First-principles data

We ran PBE on TiNbO4 in I-4m2 and found that its total magnetic moment per formula unit is 0.67 μ_B.
We ran r2SCAN on LaYS in P4/nmm and found that its total magnetic moment per formula unit is 0.5 μ_B.
When CaNiSi3 in I4mm is calculated with r2SCAN, the total magnetic moment per formula unit is 0.00 μ_B.
When Hg4CdSe5 in I-4 is calculated with r2SCAN, the total magnetic moment per formula unit is 0.00 μ_B.
We ran r2SCAN on rock-salt LuS in Fm-3m and found that its total magnetic moment per formula unit is 0.00 μ_B.
When LiDyS2 in P63mc is calculated with vdW-DF3-opt2 (remark: 4f moments left out), the total magnetic moment per formula unit is 0.00 μ_B.
We ran r2SCAN on TiRu3B2 in Cm and found that its total magnetic moment per formula unit is 0.33 μ_B.
We ran revTPSS on Mo2CuGa2Al3 in P-4m2 and found that its total magnetic moment per formula unit is 0.00 μ_B.
When MnFe4Co2 in Fmm2 is calculated with LDA (remark: another spin order may be lower), the total magnetic moment per formula unit is 13.75 μ_B.
When C8H14N4NiO8 in C2/c is calculated with r²SCAN+rVV10, the total magnetic moment per formula unit is 2.00 μ_B.
When Fe2CoGe in P4/mmm is calculated with r²SCAN+rVV10, the total magnetic moment per formula unit is 7.22 μ_B.
We ran r²SCAN+rVV10 on 2H β-GaSe and found that its total magnetic moment per formula unit is 0.00 μ_B.
When NaAuCl2 in C2/m is calculated with r²SCAN+rVV10, the total magnetic moment per formula unit is 0.00 μ_B.
We ran r²SCAN+rVV10 on CdZnSb4O8 in P2 and found that its total magnetic moment per formula unit is 0.00 μ_B.
We ran HSE06 on ZnMnS2 in I-42d and found that its total magnetic moment per formula unit is 0.00 μ_B.
When InAlO3 in C2/m is calculated with r2SCAN, the total magnetic moment per formula unit is 0.00 μ_B.